{"compound": "orthorhombic PtNO2F6", "space_group": "Cmmm", "system": "at 4.5 GPa", "method": "r2SCAN+D3(BJ)", "net magnetic moment [μB per atom]": 0.1}